With r²SCAN+U, we obtain for Cu6MoO8 in Pm-3 a gap slope with pressure of 7.0 meV/GPa, a computed gap slope with log volume of -1.11 eV, a computed least direct gap slope with log volume of -1.17 eV, a log moment slope with log volume of 0.23 and a hydrostatic bulk modulus of 159 GPa.
Calculations on Ti-doped SiO<sub>2</sub> glass (7 cation % Ti) with r²SCAN+rVV10 (remark: a learned potential made the glass) yield a density of 2.231 g/cm³, a Young's modulus of 66.300 GPa, a mean coordination of the cations of 4.030, a mean bond length of 1.635 Å and a formation energy of -2.991 eV/atom.
Calculations on beryllium on a lattice site adjacent to nitrogen on a lattice site in cubic diamond (C) with r2SCAN yield a transition level above valence band (+1/0) of -0.08 eV and a transition level above valence band (0/-1) of 0.88 eV.
With r²SCAN with HSE06 band edges, we obtain for a zinc self-interstitial in Zn<sub>4</sub>V<sub>2</sub>O<sub>9</sub> in P2<sub>1</sub> a zero phonon line (hole capture at charge +1) of 2.80 eV.
With strained cells' stresses (r²SCAN), we obtain for ordered MgSe<sub>0.2</sub>S<sub>0.8</sub> in I4/mmm a longitudinal modulus, as AMSET was given it of 149 GPa.
Calculations on a Pd(100) contact to 1L-SnS with r²SCAN+rVV10 (remark: the sheet didn't stay whole) yield a unrelaxed work of separation of 2.61 J/m², a spacing of 2.00 Å, a work function of the contact of 5.17 eV and a change of vacuum level on adding the sheet of -1.14 eV.
Calculations on holes in DyCuPb in P63mc with r²SCAN+SOC (remark: The undoped crystal's own electrons and holes change the coefficient by 10 μV/K or more up to 10²⁰ per cm³ at 300 K, up to 10²⁰ at 600 K and up to 10²¹ at 900 K, and the second set's often at heavier doping and lower temperature too. Those values, of which some even have their sign reversed, hang on the overlap, and on giving electrons and holes the same relaxation time. r2SCAN can close a real gap. In the DFT code and without spin-orbit coupling, HSE06 gives these bands no gap) yield a Seebeck coefficient at 600 K (doping 1e+18 per cm³) of -27 μV/K, a Seebeck coefficient at 600 K (doping 1e+19 per cm³) of -27 μV/K, a Seebeck coefficient at 600 K (doping 1e+20 per cm³) of -26 μV/K and a Seebeck coefficient at 600 K (doping 1e+21 per cm³) of 11 μV/K.
With r²SCAN+SOC, we obtain for mobile electrons in 3R-MoTe<sub>2</sub> (remark: The undoped crystal's own electrons and holes change the coefficient by 10 μV/K or more up to 10¹⁹ per cm³ at 900 K, and the second set's often at heavier doping and lower temperature too. Those values hang on the gap, and on giving electrons and holes the same relaxation time. r2SCAN usually makes a gap too narrow. HSE06 gives these bands a gap of 1.18 eV) a Seebeck coefficient at 300 K (doping 1e+18 per cm³) of -628 μV/K, a Seebeck coefficient at 300 K (doping 1e+19 per cm³) of -430 μV/K, a Seebeck coefficient at 300 K (doping 1e+20 per cm³) of -242 μV/K and a Seebeck coefficient at 300 K (doping 1e+21 per cm³) of -88 μV/K.
Calculations on HfTa2Fe3 in P4/mmm with LDA yield a magnetic moment of 0.28 μB/atom.
With r²SCAN+rVV10, we obtain for a fluorine substitutional on oxygen (next to 1 W) in WO<sub>3</sub> in P6<sub>3</sub>/mcm (sublattice concentration 1/18) a substitution energy of -0.75 eV.
With r2SCAN, we obtain for ordered Rb<sub>0.5</sub>K<sub>0.5</sub>C in Pnma a volume of 25.3 Å³/atom.
Calculations on ScTiIr2 in P4/mmm with r2SCAN yield an interband ε2 (3 eV) of 16 and an interband ε2 (5 eV) of 15.
With r²SCAN+SOC, we obtain for AuOF in R-3 (remark: The holes are so heavy that they may hop rather than move in bands, which the calculation assumes) a undoped Seebeck coefficient (900 K) of -844 μV/K.
Calculations on Li/SiGe(110) with r²SCAN with HSE06 band edges yield an electron barrier of 0.42 eV and a hole barrier of 0.62 eV.
Calculations on Y<sub>6</sub>RhS<sub>5</sub> in C2/m with r2SCAN yield an interband ε2 (3 eV) of 5.9 and an interband ε2 (5 eV) of 5.2.
Calculations on PtSc6Se5 in C2/m with r2SCAN yield an elastic constant (C46) of 11.2 GPa.
Calculations on Ag<sub>4</sub>InGa<sub>4</sub> in P4<sub>2</sub>/nmc with r2SCAN yield an interband ε2 (0.5 eV) of 108, an interband ε2 (0.75 eV) of 77, an interband ε2 (1 eV) of 47, an interband ε2 (1.25 eV) of 37, an interband ε2 (1.5 eV) of 35 and an interband ε2 (2 eV) of 24.
Calculations on TiIrCo<sub>4</sub> in F-43m with r2SCAN (remark: doubtful) yield a density of states within about 0.2 eV of the Fermi level of 0.815 states/eV per atom, a spin polarisation near the Fermi level of -33.45 % and a largest spin moment on one atom of 1.888 μB.
With r²SCAN with HSE06 band edges, we obtain for Rh/InGaAs<sub>2</sub>(110) (remark: this method failed a lab check: a barrier's change between two contacts on one III–V crystal; this method failed a lab check: a barrier's change between two nitrides or other such compounds on Si or Ge) an electron barrier of 0.00177 eV and a hole barrier of 0.517 eV.
Calculations on a nitrogen substitutional on sulfur in Cu<sub>2</sub>Al<sub>2</sub>Se<sub>3</sub>S in C2 with HSE06 (remark: further charges may be stable) yield a transition level above valence band (0/-1) of 0.39 eV and a transition level below conduction band (0/-1) of 2.07 eV.
Calculations on TmAl<sub>3</sub>(BO<sub>3</sub>)<sub>4</sub> in R32 with r2SCAN yield a mean phonon frequency (Tm) of 119 cm-1, a mean phonon frequency (Al) of 425 cm-1, a mean phonon frequency (B) of 920 cm-1 and a mean phonon frequency (O) of 556 cm-1.
Calculations on CaCuAgGe<sub>2</sub> in I-4m2 with r2SCAN yield a reflectance (450 nm) of 43 %, a reflectance (550 nm) of 40 %, a reflectance (633 nm) of 35 % and a reflectance (650 nm) of 35 %.
With LC-ωPBE, we obtain for NaCuAl<sub>2</sub>Se<sub>4</sub> in I-4 a lowest optical phonon at the zone centre (negative if imaginary) of 57.16 cm⁻¹.
Calculations on C10H14MgN4O8 in P-1 with r²SCAN+rVV10 yield a field gradient Vzz (Mg) of -1.17 ×10²¹ V/m², a field gradient's asymmetry (Mg) of 0.74, a quadrupole coupling size (Mg) of 5.61 MHz and a highest NQR line (Mg) of 1.55 MHz.
With PBEsol, we obtain for a (1 1 0)-oriented surface of VMo in Fd-3m (12.9-Å-thick slab) a work function of 4.73 eV.
With r2SCAN, we obtain for InTaSe<sub>2</sub> in P-6m2 an interband ε2 (0.5 eV) of 31, an interband ε2 (0.75 eV) of 34, an interband ε2 (1 eV) of 12, an interband ε2 (1.25 eV) of 5.4, an interband ε2 (1.5 eV) of 10 and an interband ε2 (2 eV) of 7.0.
Calculations on Th<sub>4</sub>P<sub>3</sub>N<sub>2</sub> in C2/m with r2SCAN yield a colour CIELAB (L*) of 65, a colour CIELAB (a*) of -1, a colour CIELAB (b*) of -1 and a colour CIELAB (C*) of 1.
With r2SCAN, we obtain for Sc<sub>8</sub>NiZn<sub>2</sub> in C2/m an elastic constant (C11) of 103 GPa, an elastic constant (C12) of 54.4 GPa, an elastic constant (C13) of 52.7 GPa, an elastic constant (C22) of 109 GPa, an elastic constant (C23) of 49.4 GPa and an elastic constant (C33) of 106 GPa.
With r2SCAN, we obtain for Cu2CdGeSeS3 in Cm (remark: without LO-TO splitting) a highest zone-center phonon of 364 cm-1.
Calculations on Sr2NiN2 in I4/mmm with r2SCAN yield a computed band gap of 1.21 eV.
Calculations on ScNbPt<sub>2</sub>Sn<sub>2</sub> in Pmn2<sub>1</sub> with r2SCAN (remark: signs depend on the cell's orientation) yield a piezoelectric strain coefficient (d15) of 2.4 pC/N, a piezoelectric strain coefficient (d24) of -1.8 pC/N, a piezoelectric strain coefficient (d31) of 0.7 pC/N, a piezoelectric strain coefficient (d32) of -1.1 pC/N and a piezoelectric strain coefficient (d33) of 0.3 pC/N.
With HSE06, we obtain for electrons in Dy2O2Te in I4/mmm a highest power factor over relaxation time (300 K) of 11 ×10¹⁰ W/(m K² s), a highest power factor over relaxation time (600 K) of 22 ×10¹⁰ W/(m K² s) and a highest power factor over relaxation time (900 K) of 32 ×10¹⁰ W/(m K² s).